Simulation summary

[r2SCAN + spin-orbit coupling] Rh₂MnAl intermetallic (P4/mmm): MCA constant = -0.24 MJ/m³, magnetocrystalline anisotropy (MCA) = -0.082 meV per magnetic atom, spin magnetization = 0.93 T